Calculated properties

crystal & space group & functional & result \\
\hline
Ba2PbB6O12 & R-3 & DFT-r2SCAN & m$_{e}$* (DOS) 3.6 m0; effective conduction band density of states (300 K) 1.7e+20 cm^-3; spacing of the two lowest CBs 0.53 eV; hole effective mass 2.7 m0; DOS effective mass m*$_{DOS}$ (holes) 2.5 m0; effective density of states for holes at room temperature 9.8e+19 cm^-3 \\
monoclinic ordered TlSn$_{0.5}$Ge$_{0.5}$Cl$_{3}$ & #8 & r²SCAN+rVV10 & m$_{e}$* (DOS) 1.3 m0; effective conduction band density of states (300 K) 3.9e+19 cm^-3; spacing of the two lowest CBs 0.32 eV; hole effective mass 1.3 m0; DOS effective mass m*$_{DOS}$ (holes) 2.5 m0; effective density of states for holes at room temperature 9.9e+19 cm^-3 \\
orthorhombic C$_{4}$H$_{5}$N$_{3}$ & #36 & r²SCAN+rVV10 & m$_{e}$* (DOS) 4.0 m0; effective conduction band density of states (300 K) 2e+20 cm^-3; spacing of the two lowest CBs 0.29 eV; hole effective mass 24 m0; DOS effective mass m*$_{DOS}$ (holes) 22 m0; effective density of states for holes at room temperature 2.6e+21 cm^-3 \\
monoclinic Na$_{2}$CdIrCl$_{8}$ & #10 & r²SCAN+rVV10 & m$_{e}$* (DOS) 12 m0; effective conduction band density of states (300 K) 1.1e+21 cm^-3; energy separation to the next conduction band of the same spin 2.08 eV; hole effective mass 4.2 m0; DOS effective mass m*$_{DOS}$ (holes) 3.8 m0; effective density of states for holes at room temperature 1.9e+20 cm^-3 \\
triclinic Nb$_{2}$Se$_{9}$ & #2 & r²SCAN+rVV10 & m$_{e}$* (DOS) 2.8 m0; effective conduction band density of states (300 K) 1.2e+20 cm^-3; spacing of the two lowest CBs 0.00 eV; hole effective mass 3.9 m0; DOS effective mass m*$_{DOS}$ (holes) 4.7 m0; effective density of states for holes at room temperature 2.5e+20 cm^-3 \\
triclinic C$_{12}$H$_{10}$Eu$_{2}$O$_{16}$ & #2 & r²SCAN+rVV10 & m$_{e}$* (DOS) 13 m0; effective conduction band density of states (300 K) 1.2e+21 cm^-3; energy separation to the next conduction band of the same spin 0.01 eV; energy separation to the opposite-spin conduction band minimum 3.17 eV; hole effective mass 3.9 m0; DOS effective mass m*$_{DOS}$ (holes) 4.2 m0 \\
triclinic Na$_{7}$U$_{5}$Si$_{4}$O$_{24}$ & #2 & r²SCAN+U & m$_{e}$* (DOS) 12 m0; effective conduction band density of states (300 K) 1.1e+21 cm^-3; energy separation to the next conduction band of the same spin 0.03 eV; energy separation to the opposite-spin conduction band minimum 0.06 eV; DOS effective mass m*$_{DOS}$ (holes) 25 m0; effective density of states for holes at room temperature 3.1e+21 cm^-3 \\
monoclinic cesium metaniobate & #14 & DFT-r2SCAN & m$_{e}$* (DOS) 6.2 m0; effective conduction band density of states (300 K) 3.8e+20 cm^-3; spacing of the two lowest CBs 0.00 eV; hole effective mass 6.9 m0; DOS effective mass m*$_{DOS}$ (holes) 8.0 m0; effective density of states for holes at room temperature 5.7e+20 cm^-3 \\
monoclinic Rb$_{3}$TbY$_{2}$Te$_{6}$ & #12 & r²SCAN+rVV10 & m$_{e}$* (DOS) 1.4 m0; effective conduction band density of states (300 K) 4e+19 cm^-3; spacing of the two lowest CBs 0.22 eV; hole effective mass 0.54 m0; DOS effective mass m*$_{DOS}$ (holes) 1.1 m0; effective density of states for holes at room temperature 2.8e+19 cm^-3 \\
trigonal NiTcI$_{6}$ & #162 & r²SCAN+U+rVV10 & m$_{e}$* (DOS) 4.7 m0; effective conduction band density of states (300 K) 2.5e+20 cm^-3; energy separation to the next conduction band of the same spin 0.05 eV; hole effective mass 1.3 m0; DOS effective mass m*$_{DOS}$ (holes) 1.8 m0; effective density of states for holes at room temperature 6.3e+19 cm^-3 \\
monoclinic Tl$_{2}$CdNpS$_{4}$ & #10 & r²SCAN+rVV10 & m$_{e}$* (DOS) 9.1 m0; effective conduction band density of states (300 K) 6.8e+20 cm^-3; energy separation to the next conduction band of the same spin 0.00 eV; hole effective mass 0.82 m0; DOS effective mass m*$_{DOS}$ (holes) 1.3 m0; effective density of states for holes at room temperature 3.5e+19 cm^-3 \\
LiCoGaF6 & P42nm & r²SCAN+U & m$_{e}$* (DOS) 45 m0; effective conduction band density of states (300 K) 7.6e+21 cm^-3; energy separation to the next conduction band of the same spin 0.00 eV; DOS effective mass m*$_{DOS}$ (holes) 33 m0; effective density of states for holes at room temperature 4.7e+21 cm^-3; energy separation to the next valence band of the same spin 0.00 eV \\